r2SCAN predicts that K2NiF4-type Sr2MoO4 has a unit cell volume (14 atoms) of 198.4 Å³.

r2SCANh gives InGaAsP (space group P1) a unit cell volume (24 atoms) of 606.0 Å³.

r2SCAN gives AgAu8Zn6 (space group R-3) a unit cell volume (hexagonal axes) of 776.7 Å³ and a number of formula units Z of 3.

PBE predicts that FeSbAs (space group Pmn21, no. 31) has a unit cell volume (6 atoms) of 106.2 Å³ and a volume per atom of 17.69 Å³.